rhombohedral Ta5C3 (R-3m) by r2SCAN meta-GGA => unit cell volume (hexagonal axes, 48 atoms) 630.7 Å³
tetragonal TaZrSi (I4/mmm) by r2SCAN meta-GGA => unit cell volume 217.7 Å³, number of formula units Z 4
monoclinic W3S5Se (Cm) by GFN1-xTB (tight binding) => unit cell volume 309.7 Å³, number of atoms in the cell 18
Sc2In2N3 (P3m1) by r2SCAN meta-GGA => unit cell volume 1272 Å³, number of formula units Z 11
monoclinic Sn2WS6 (C2/m) by rev-vdW-DF2 => unit cell volume 402.6 Å³, number of formula units Z 2
orthorhombic Ta2ZrC (Cmmm) by HSE06 hybrid DFT => unit cell volume (8 atoms) 129.6 Å³, volume per atom 16.20 Å³
rhombohedral SnAlCaN3 (R3m) by HSE06 hybrid DFT => unit cell volume (hexagonal axes) 220.0 Å³, number of formula units Z 3
orthorhombic AuCsO (Cmcm) by r2SCAN meta-GGA => unit cell volume (12 atoms) 369.7 Å³, volume per atom 30.81 Å³
BaSrCdAs2 (Cmc21) by HSE06 hybrid DFT => unit cell volume 613.1 Å³, number of formula units Z 4, volume per atom 30.65 Å³
beta-Sn3N4 (P63/m) by DFT (PBE) => unit cell volume 245.9 Å³, number of formula units Z 2
rhombohedral La2NF (R-3m) by r2SCAN meta-GGA => unit cell volume (hexagonal axes, 12 atoms) 219.8 Å³
Al4CoRu3 (Im-3m) by DFT (PBE) => unit cell volume 210.3 Å³, number of formula units Z 2
Pa2GeO6 (P-1) by r2SCAN meta-GGA => unit cell volume 271.1 Å³, number of formula units Z 2
rhombohedral Au3Na2KSbAs (R3m) by r2SCAN meta-GGA => unit cell volume (hexagonal axes) 607.8 Å³, number of formula units Z 3
tetragonal CS2 (P42/mnm) by r2SCAN+rVV10 => unit cell volume (6 atoms) 158.4 Å³
tetragonal Mo2V (I4/mmm) by r2SCAN meta-GGA => unit cell volume 88.94 Å³, number of atoms in the cell 6, volume per atom 14.82 Å³
tetragonal Ir5Mo4Ge (P4/mmm) by r2SCAN meta-GGA => unit cell volume (Z = 1) 153.3 Å³, volume per atom 15.33 Å³
rock-salt SnSb by r2SCAN meta-GGA => unit cell volume (8 atoms) 231.1 Å³
tetragonal Au2IrCoSr8 (I4/mmm) by SevenNet-0 (machine-learned potential) => unit cell volume 862.8 Å³, number of atoms in the cell 24
orthorhombic Ta3Ti2B6 (Cmmm) by r2SCAN meta-GGA => unit cell volume (22 atoms) 227.3 Å³
monoclinic HgLi2SiS2Se2 (C2) by r2SCAN meta-GGA => unit cell volume (16 atoms) 361.2 Å³
NbSe3 (P21/m) by revPBE+D3 => unit cell volume 483.1 Å³, number of formula units Z 6
CaF2-type Ga2Pt by DFT (PBEsol) => unit cell volume 207.5 Å³, number of atoms in the cell 12
monoclinic CdCu2GeTe3S (Cm) by r2SCANh => unit cell volume (16 atoms) 417.9 Å³